TiWGe (space group R3m) | r2SCAN+rVV10 | unit cell volume (hexagonal axes, 9 atoms): 142.6 Å³